Task: estimate the HSE06 result for a neutral Cs vacancy in CsB3H8 [Cmcm] (72-atom cell).
Answer: largest shift of a host atom 0.631 Å